First-principles data

Task: estimate the r2SCAN meta-GGA result for orthorhombic Ag3 S4 Sb1 (Pmn21, orthorhombic).
Answer: bulk elastic modulus 51 GPa

Task: estimate the r2SCAN meta-GGA result for hexagonal Ga1 Ge11 Mn12 Sc2 (P-6m2, hexagonal).
Answer: E_form -0.28 eV per atom

Task: estimate the r2SCAN with spin–orbit coupling result for free holes in trigonal Bi2 Br9 Cs3 (P-3m1, trigonal).
Answer: maximum power factor per unit relaxation time (PF/τ) at 300 K 9.5 ×10¹⁰ W/(m K² s), maximum power factor per unit relaxation time (PF/τ) at 600 K 15 ×10¹⁰ W/(m K² s) and maximum power factor per unit relaxation time (PF/τ) at 900 K 15 ×10¹⁰ W/(m K² s)

Task: estimate the r2SCAN+U result for monoclinic Ba2 Mo1 O6 Y1 (C2/m, monoclinic) (remark: without LO-TO splitting).
Answer: highest-frequency Γ mode without LO–TO splitting 798 cm^-1

Q: What does r2SCAN+U and HSE06 give for orthorhombic H3 Ni1 O7 S1 Tb1 (Pnma, orthorhombic)?
A: The wavenumber of the most intense infrared band is 1094 cm^-1, the intensity of the strongest IR band is 1001 km/mol, the total IR intensity is 8652 km/mol and the highest infrared-active longitudinal optical mode frequency is 3643 cm^-1.

Task: estimate the DFT (PBEsol) result for tetragonal Cd1 Ni2 Pt3 (P4/mmm, tetragonal).
Answer: E_form -0.13 eV per atom

Task: estimate the r2SCAN meta-GGA result for tetragonal Hf1 Pd4 Pt2 Zr1 (P4/mmm, tetragonal) (ε_biax = -1.6% in the (110) plane).
Answer: atomic volume 15.7 Å³/atom

Q: What does r2SCAN+rVV10 give for BiScS2 (P3m1)?
A: The V_zz(Bi) is 73.6 ×10²¹ V/m², the EFG asymmetry parameter η at the Bi site is 0.00, the magnitude of the Bi quadrupole coupling constant is 751 MHz, the highest-frequency Bi NQR line is 125 MHz, the V_zz(Sc) is -0.48 ×10²¹ V/m² and the EFG asymmetry parameter η at the Sc site is 0.00.